Calculations on orthorhombic Bi$_{24}$V$_2$O$_{41}$ (P222, no. 16) with HSE06 yield a volume of the conventional unit cell of 1099 Å³, a number of formula units Z of 1 and a volume per atom of 16.41 Å³.
Calculations on tetragonal CdAuI$_3$ (I4$_1$22, no. 98) with PBE yield a volume of the conventional unit cell of 5625 Å³ and a number of atoms in the cell of 40.